WNbCr2C3 [Cm] / r2SCAN meta-GGA (remark: doubtful) / total magnetic moment: 0.49 μB per formula unit
Bi2Ti2O7 [P41212] / r²SCAN+rVV10 / net magnetic moment: 0.00 μB per formula unit
Zr13Be4B22 [P-6] / r2SCAN meta-GGA / magnetic moment per formula unit: 0.00 μB
beta2-Na2UF6 / GAM (remark: other calculations of this phase find no net moment) / net moment: 2.00 μB/formula unit
CsHg2F6 [P4/mmm] / r2SCAN meta-GGA / magnetic moment per formula unit: 0.00 μB
NbAu [P4/nmm] / r2SCAN meta-GGA (remark: the magnetic order is undecided) / magnetic moment: 0.00 μB per formula unit
KNaCaBr4 [Imma] / r2SCAN meta-GGA / net moment: 0.00 μB/formula unit
NaYbP2S6 [P-1] / r²SCAN+D3 / magnetic moment: 0.99 μB per formula unit
KReN2 [P6_3/mmc] / r2SCAN meta-GGA / magnetic moment: 0.00 μB per formula unit
Sc5ZrN4 [P-3m1] / r²SCAN+rVV10 / total magnetic moment per formula unit: 0.00 Bohr magnetons
MnNi2Al3 [P4/mmm] / r2SCAN meta-GGA / total magnetic moment per formula unit: 0.00 μB
Ca2GeSi3 [Imm2] / r2SCAN meta-GGA / magnetic moment per formula unit: 0.00 μB
Sn2VO5 [C2/c] / r²SCAN+U+rVV10 / total spin moment: 0.00 μB per formula unit
Fe3Pd2Pt [Cmmm] / r2SCAN meta-GGA / magnetic moment per formula unit: 10.60 μB
BaLa2FeO5 [P4/mbm] / PBE+U (remark: another spin order may be lower) / magnetic moment: 4.00 μB per formula unit
Cs3Mo2I9 [P6_3/mmc] / r²SCAN+U+rVV10 / total spin moment: 0.00 μB per formula unit
Au8Sn3 [C2/m] / r²SCAN+rVV10 / net magnetic moment: 0.00 μB per formula unit
FePt2Mn [Pmmm] / DFT-LDA (remark: not the ground state) / total magnetic moment per formula unit: 7.15 Bohr magnetons
PdGaF7 [Imma] / r²SCAN+rVV10 / net moment per formula unit: 0.00 μB
Sr4CaRu3O12 [Im-3m] / r2SCAN meta-GGA / magnetic moment: 0.00 μB/formula unit
CaF2-type uranium dinitride / r²SCAN+rVV10 / magnetic moment: 0.00 μB/formula unit
TaAu3 [P4/mmm] / r2SCAN meta-GGA / net magnetic moment: 0.00 μB per formula unit
Ba3PdPt5 [P-3m1] / r2SCAN meta-GGA / total magnetic moment: 0.00 μB per formula unit
MgIn4P4Te [R3m] / r²SCAN+rVV10 / total magnetic moment: 0.00 μB per formula unit